With DFT (r2SCAN), we obtain for an a-SiO2/mostly crystalline HfO2 interface with a 50/50 Nd/P mixed-oxide layer (remark: a learned potential made the glass) a shift in threshold voltage of -0.519 V, a thickness gain of 3.255 Å and an energy per cation relative to the crystalline oxide of -0.881 eV.